{"formula": "KCP", "sg": "Cc", "xc": "DFT-r2SCAN", "volume of the unit cell (Z = 4) [Å³]": 366.4, "volume per atom [Å³]": 30.53}
{"formula": "Ba2SrS3", "sg": "Immm", "xc": "DFT-r2SCAN", "unit cell volume [Å³]": 375.7, "number of formula units Z": 2}